compound & symmetry & method & result \\
\hline
Li5MgIn2 & I4/mmm & r²SCAN & modulus of rigidity (G) 17 GPa; E-modulus 42 GPa \\
W3Cr2 & P4/mmm & r²SCAN & modulus of rigidity (G) 140 GPa; E-modulus 362 GPa; Poisson ratio 0.30; density ρ 15.4 g/cm³; inverse volume compressibility 295 GPa; universal anisotropy index A^U 0.16 \\
Sc2Mn3Rh & P63/mmc & r²SCAN & modulus of rigidity (G) 56.3 GPa; E-modulus 140 GPa; Poisson ratio 0.25; density ρ 5.99 g/cm³; inverse volume compressibility 91.3 GPa; universal anisotropy index A^U 0.13 \\
NdTh5 & P4/mmm & r²SCAN & modulus of rigidity (G) 35 GPa; E-modulus 85 GPa \\
Ta2IrTe6 & C2/m & r2SCAN+rVV10 & modulus of rigidity (G) 22.8 GPa; E-modulus 58.6 GPa; Poisson ratio 0.29; density ρ 9.14 g/cm³; inverse volume compressibility 40.6 GPa; universal anisotropy index A^U 3.2 \\
Co2AuAl3 & P4/mmm & r²SCAN & modulus of rigidity (G) 81.6 GPa; E-modulus 210 GPa; Poisson ratio 0.29; density ρ 8.43 g/cm³; inverse volume compressibility 165 GPa; universal anisotropy index A^U 0.46 \\
CuGePSe & Pca21 & r²SCAN & modulus of rigidity (G) 41 GPa; E-modulus 105 GPa \\
Sr3Ge2N2 & P21/m & r²SCAN & modulus of rigidity (G) 33.1 GPa; E-modulus 82.7 GPa; Poisson ratio 0.25; density ρ 4.63 g/cm³; inverse volume compressibility 54.8 GPa; universal anisotropy index A^U 0.31 \\
VZnGa & P4/nmm & r²SCAN & modulus of rigidity (G) 56.5 GPa; E-modulus 142 GPa; Poisson ratio 0.26; density ρ 7.03 g/cm³; inverse volume compressibility 96.1 GPa; universal anisotropy index A^U 0.68 \\
Er6C3Te2 & C2/m & r²SCAN & modulus of rigidity (G) 51 GPa; E-modulus 127 GPa \\
Ca2As2O7 & P-1 & r²SCAN & modulus of rigidity (G) 46.7 GPa; E-modulus 120 GPa; Poisson ratio 0.28; density ρ 3.97 g/cm³; inverse volume compressibility 87.1 GPa; universal anisotropy index A^U 0.95 \\
Ba4Ti11O26 & P1 & r²SCAN & modulus of rigidity (G) 59.4 GPa; E-modulus 153 GPa; Poisson ratio 0.29; density ρ 4.61 g/cm³; inverse volume compressibility 114 GPa; universal anisotropy index A^U 0.43 \\